GGA-PBE run on Ni₃Al₄ [Cm, No. 8] finished: unit-cell volume (Z = 2) = 185.8 Å³
r²SCAN run on HfSc₃Ga₄Sb₄ [I4mm, No. 107] finished: unit-cell volume = 526.2 Å³, number of formula units Z = 2
GGA-PBEsol run on eskolaite (chromia) finished: unit-cell volume (hexagonal axes, 30 atoms) = 278.7 Å³
r²SCAN run on Y2BeSi2 [C2/m] finished: unit-cell volume = 380.6 Å³, number of formula units Z = 4
GGA-PBEsol run on layered LiRhO₂ finished: unit-cell volume (hexagonal axes, Z = 3) = 111.8 Å³, volume per atom = 9.313 Å³
r²SCAN+U run on Cu₃VO₃ [P-3, No. 147] finished: unit-cell volume = 310.0 Å³, number of atoms in the cell = 28
GGA-PBEsol run on Zr₃C [P6₃22, No. 182] finished: unit-cell volume = 148.0 Å³, number of atoms in the cell = 8
r²SCAN run on CrCo₂GaC [P4/mmm, No. 123] finished: unit-cell volume (Z = 1) = 54.21 Å³, volume per atom = 10.84 Å³